Simulation summary

compound & symmetry & theory & remark & result & observed \\
\hline
As2CuU & P4/nmm, no. 129 & r2SCAN & - & mass density 9.87 g/cc & density 10.04 g/cm³ (tetragonal) \\
BeZrN2 & P3m1 & r2SCAN & - & mass density 5.00 g/cc; energy above the convex hull of competing phases 186 meV/atom; atomization energy per atom 6.13 eV atom⁻¹ & - \\
FeMnO6Ti2 & P1, no. 1 & r2SCAN & - & mass density 4.75 g/cc; energy above the convex hull of competing phases 20 meV/atom; atomization energy per atom 6.11 eV atom⁻¹ & - \\
melt-quenched amorphous Ta–Si–Sr–O (18.5 at.% Ta, 9.7 at.% Si, 3.1 at.% Sr and 68.7 at.% O) & - & r2SCAN+rVV10 & a learned potential made the glass & ρ 5.618 g/cc; tensile modulus 73.189 GPa; average number of nearest neighbors per cation 5.180; mean bond length ⟨d⟩ 1.961 Å; formation energy relative to the pure elements -3.036 eV atom⁻¹ & - \\
melt-quenched amorphous La–Si–O (24.3 at.% La, 13.1 at.% Si and 62.6 at.% O) & - & r2SCAN+rVV10 & a learned potential made the glass & ρ 5.146 g/cc; tensile modulus 78.467 GPa; average number of nearest neighbors per cation 5.977; mean bond length ⟨d⟩ 2.294 Å; formation energy relative to the pure elements -3.525 eV atom⁻¹ & - \\
melt-quenched amorphous Zr–Ba–O (30.1 at.% Zr, 4.9 at.% Ba and 65 at.% O) & - & r2SCAN+rVV10 & a learned potential made the glass & ρ 5.38 g/cc & - \\
AlOsY & Imma, no. 74 & r2SCAN & - & mass density 9.24 g/cc; energy above the convex hull of competing phases 54 meV/atom; atomization energy per atom 5.78 eV atom⁻¹; DOS(EF) 0.86 per eV per atom & - \\
BCo3CuLu & P6/mmm, no. 191 & r2SCAN & - & mass density 9.73 g/cc; energy above the convex hull of competing phases 80 meV/atom; atomization energy per atom 4.99 eV atom⁻¹; DOS(EF) 0.69 per eV per atom & - \\
Ba8Mg2Sr & C2/m, no. 12 & r2SCAN & - & mass density 3.33 g/cc & - \\
CeO3V & P2_1/c, no. 14 & r2SCAN+U & - & mass density 6.60 g/cc & CeO3V (perovskite, Pnma): density 6.69 g/cm³ (from unit-cell volume) \\
O20YZr9 & P1, no. 1 & r2SCAN & - & mass density 5.89 g/cc; energy above the convex hull of competing phases 70 meV/atom; atomization energy per atom 7.35 eV atom⁻¹ & - \\
ordered Au2Ga0.5Al0.5 & P4/mmm, no. 123 & r2SCAN & - & mass density 14.6 g/cc & - \\
MgPt4Sn3Sr2 & P-4m2, no. 115 & r2SCAN & - & mass density 9.71 g/cc & - \\
VNi3P3 & Cmc21 & r2SCAN+rVV10 & - & mass density 6.23 g/cc; energy above the convex hull of competing phases 47 meV/atom; atomization energy per atom 4.93 eV atom⁻¹; DOS(EF) 0.31 per eV per atom & - \\
melt-quenched amorphous GeSiAsSe (atomic ratio Ge:Si:As:Se = 19:22:29:30) & - & r2SCAN+rVV10 & a learned potential made the glass & ρ 4.238 g/cc; tensile modulus 39.7 GPa; mean coordination 3.10; mean bond length ⟨d⟩ 2.414 Å; formation energy relative to the pure elements -0.0760 eV atom⁻¹ & - \\
CuGaMn4S8 & F-43m, no. 216 & r2SCAN & - & mass density 3.97 g/cc; energy above the convex hull of competing phases 26 meV/atom; atomization energy per atom 3.93 eV atom⁻¹; DOS(EF) 0.44 per eV per atom & - \\
Ba3O6Ru & R-3, no. 148 & r2SCAN & - & mass density 5.57 g/cc; energy above the convex hull of competing phases 103 meV/atom; atomization energy per atom 5.16 eV atom⁻¹; DOS(EF) 0.61 per eV per atom & - \\
Fe3Zn & Fm-3m, no. 225 & PBEsol & - & mass density 8.415 g/cc; mean NN distance 2.462 Å; lattice constant a 5.686 Å; Zn-site bond length averaged over the 8 nearest neighbours 2.462 Å & - \\
La4O2NTe2F & C222 & r2SCAN & - & mass density 6.36 g/cc; energy above the convex hull of competing phases 6 meV/atom; atomization energy per atom 6.13 eV atom⁻¹ & - \\
amorphous Fe63.8P15V11.2C10 & - & r2SCAN & a learned potential made the glass & ρ 6.80 g/cc & - \\
CdAsP & C2 & r2SCAN & - & mass density 5.065 g/cc; mean NN distance 2.386 Å; lattice constant a 4.593 Å; lattice parameter b 11.17 Å; lattice parameter c 6.008 Å; conventional unit cell angle β 111.8 deg & - \\
Ir5V4W & P4/mmm, no. 123 & r2SCAN & - & mass density 16.1 g/cc & - \\
Ge2LuMn2 & I4/mmm, no. 139 & r2SCAN & - & mass density 8.28 g/cc; energy above the convex hull of competing phases -18 meV/atom; atomization energy per atom 4.21 eV atom⁻¹; DOS(EF) 0.62 per eV per atom & - \\
Pd2Te3 & R-3m & r2SCAN+rVV10 & - & mass density 8.39 g/cc; energy above the convex hull of competing phases 21 meV/atom; atomization energy per atom 3.62 eV atom⁻¹; DOS(EF) 0.35 per eV per atom & - \\